| Compound | Symmetry | Functional | Remark | Result |
|---|---|---|---|---|
| BiCuOSe | P4/nmm | HSE06+SOC | - | thermoelectric power of the undoped crystal parallel to the a axis at 600 K -342 uV/K; thermoelectric power of the undoped crystal parallel to the a axis at 900 K -261 uV/K; Sc (undoped, 600 K) -233 uV/K; Sc (undoped, 900 K) -179 uV/K |
| CuNbO3 | P21/c | HSE06+SOC | - | intrinsic thermopower along the most conductive direction at 900 K -518 uV/K; undoped Seebeck coefficient along the second-best conducting direction at 900 K -908 uV/K; Seebeck coefficient α without doping (third most conductive axis, T = 900 K) -864 uV/K |
| CdZnTe2 | R3m | r2SCAN+SOC | - | intrinsic Seebeck coefficient at 600 K -547 uV/K; intrinsic Seebeck coefficient at 900 K -369 uV/K |
| ZrOTe | P4/nmm | HSE06+SOC | - | thermoelectric power of the undoped crystal parallel to the a axis at 600 K 430 uV/K; thermoelectric power of the undoped crystal parallel to the a axis at 900 K 322 uV/K; Sc (undoped, 600 K) 234 uV/K; Sc (undoped, 900 K) 223 uV/K |
| ScIr3Si7 | R-3c | r2SCAN+SOC | The undoped crystal's own electrons and holes change the coefficient by 10 μV/K or more up to 10²⁰ per cm³ at 300 K, up to 10²⁰ at 600 K and up to 10²⁰ at 900 K, and the second set's often at heavier doping and lower temperature too. Those values, of which some even have their sign reversed, hang on the overlap, and on giving electrons and holes the same relaxation time. HSE06 gives these bands no gap | intrinsic Seebeck coefficient at 300 K -41 uV/K; intrinsic Seebeck coefficient at 600 K -40 uV/K; intrinsic Seebeck coefficient at 900 K -19 uV/K |
| InAsSe3 | Cmc21 | r2SCAN+SOC | The undoped crystal's own electrons and holes change the coefficient by 10 μV/K or more up to 10¹⁸ per cm³ at 900 K, and the second set's often at heavier doping and lower temperature too. Those values hang on the gap, and on giving electrons and holes the same relaxation time. r2SCAN usually makes a gap too narrow. HSE06 gives these bands a gap of 1.12 eV | thermoelectric power of the undoped crystal parallel to the a axis at 600 K -280 uV/K; thermoelectric power of the undoped crystal parallel to the a axis at 900 K -199 uV/K; intrinsic Seebeck coefficient along the b axis at 600 K -645 uV/K; intrinsic Seebeck coefficient along the b axis at 900 K -426 uV/K; Sc (undoped, 600 K) -14 uV/K; Sc (undoped, 900 K) -98 uV/K |
| SrIr2P2 | P3221 | r2SCAN+SOC | The undoped crystal's own electrons and holes change the coefficient by 10 μV/K or more up to 10¹⁸ per cm³ at 300 K, up to 10²⁰ at 600 K and up to 10²⁰ at 900 K, and the second set's often at heavier doping and lower temperature too. Those values, of which some even have their sign reversed, hang on the gap, and on giving electrons and holes the same relaxation time. r2SCAN usually makes a gap too narrow. HSE06 gives these bands a gap of 0.51 eV | thermoelectric power of the undoped crystal parallel to the a axis at 300 K -163 uV/K; thermoelectric power of the undoped crystal parallel to the a axis at 600 K -144 uV/K; thermoelectric power of the undoped crystal parallel to the a axis at 900 K -129 uV/K; Sc (undoped, 300 K) 40 uV/K; Sc (undoped, 600 K) 52 uV/K; Sc (undoped, 900 K) 32 uV/K |
| AgGaGeSe4 | I-4 | r2SCAN+SOC | - | thermoelectric power of the undoped crystal parallel to the a axis at 900 K -602 uV/K; Sc (undoped, 900 K) -315 uV/K |
| ZrNiSi | Pnma | HSE06+SOC | - | thermoelectric power of the undoped crystal parallel to the a axis at 300 K 18 uV/K; thermoelectric power of the undoped crystal parallel to the a axis at 600 K 24 uV/K; thermoelectric power of the undoped crystal parallel to the a axis at 900 K 9 uV/K; intrinsic Seebeck coefficient along the b axis at 300 K -32 uV/K; intrinsic Seebeck coefficient along the b axis at 600 K -35 uV/K; intrinsic Seebeck coefficient along the b axis at 900 K -28 uV/K |
| InSbS4 | P2/m | r2SCAN+SOC | The undoped crystal's own electrons and holes change the coefficient by 10 μV/K or more up to 10¹⁸ per cm³ at 600 K and up to 10¹⁹ at 900 K, and the second set's often at heavier doping and lower temperature too. Those values, of which some even have their sign reversed, hang on the gap, and on giving electrons and holes the same relaxation time. r2SCAN usually makes a gap too narrow. HSE06 gives these bands a gap of 1.13 eV | intrinsic Seebeck coefficient at 300 K -133 uV/K; intrinsic Seebeck coefficient at 600 K -124 uV/K; intrinsic Seebeck coefficient at 900 K -151 uV/K |
| In4SeS5 | Pmmn | HSE06+SOC | - | intrinsic Seebeck coefficient at 900 K -570 uV/K |
| SmMgGa | P-62m | r2SCAN+SOC | The undoped crystal's own electrons and holes change the coefficient by 10 μV/K or more up to 10²⁰ per cm³ at 300 K, up to 10²¹ at 600 K and up to 10²¹ at 900 K, and the second set's often at heavier doping and lower temperature too. Those values, of which some even have their sign reversed, hang on the overlap, and on giving electrons and holes the same relaxation time. r2SCAN can close a real gap. In the DFT code and without spin-orbit coupling, HSE06 gives these bands no gap | thermoelectric power of the undoped crystal parallel to the a axis at 300 K -14 uV/K; thermoelectric power of the undoped crystal parallel to the a axis at 600 K -37 uV/K; thermoelectric power of the undoped crystal parallel to the a axis at 900 K -54 uV/K; Sc (undoped, 300 K) -34 uV/K; Sc (undoped, 600 K) -37 uV/K; Sc (undoped, 900 K) -22 uV/K |